Calculated properties

r2SCAN+rVV10 gives InIrBa2N (P4/mmm, no. 123) a CIE 1976 lightness of 75, a colour parameter a* of 6, a yellowness (b*) of 3 and a metric chroma C*_ab of 7.
r²SCAN gives La2Ni4PdSi3 (P-4m2) a CIE 1976 lightness of 77, a colour parameter a* of 3, a yellowness (b*) of 7 and a metric chroma C*_ab of 7.
r²SCAN gives CaLaSi3 (Cmcm) a CIE 1976 lightness of 70, a colour parameter a* of 5, a yellowness (b*) of 1 and a metric chroma C*_ab of 5.
r²SCAN gives Sc6Ge2PSe3 (C2/m, no. 12) a CIE 1976 lightness of 69, a colour parameter a* of 3, a yellowness (b*) of 5 and a metric chroma C*_ab of 6.
r2SCAN+rVV10 predicts that MgY6Se8 (Fm-3m, no. 225) has a CIE 1976 lightness of 37, a colour parameter a* of 25, a yellowness (b*) of 2 and a metric chroma C*_ab of 25.
r²SCAN predicts that AlGa2Cu2 (Pmmn, no. 59) has a CIE 1976 lightness of 86, a colour parameter a* of 0.00, a yellowness (b*) of -2 and a metric chroma C*_ab of 2.
r²SCAN gives SrPt3As (P4mm) a CIE 1976 lightness of 81, a colour parameter a* of 1, a yellowness (b*) of 4 and a metric chroma C*_ab of 4.
r²SCAN gives NpCr2Si2C (P4/mmm) a CIE 1976 lightness of 75, a colour parameter a* of -2, a yellowness (b*) of 2 and a metric chroma C*_ab of 2.